- Fe₃IrNi₂B₆ in No. 38: MACE-MPA-0 (machine-learned potential) volume of the unit cell 199.7 Å³, number of formula units Z 2, volume per atom 8.319 Å³